| compound | symmetry | case | theory | change of net moment [μB] |
|---|---|---|---|---|
| ScGaO3 | C2/c | neutral Ga vacancy, Ga-rich | r2SCAN | 1 |
| SrCrO4 | P21/c | neutral Sr vacancy, Sr-rich | r2SCAN | 0.0 |
| perovskite YTiO3 | Pnma | neutral Ti vacancy, Ti-rich | r2SCAN+U | -4 |
| Sr3CoRuO6 | C2/c | neutral Sr vacancy, site 4e at 0 0.11 0.25, Sr-rich | r2SCAN+U | 0.1 |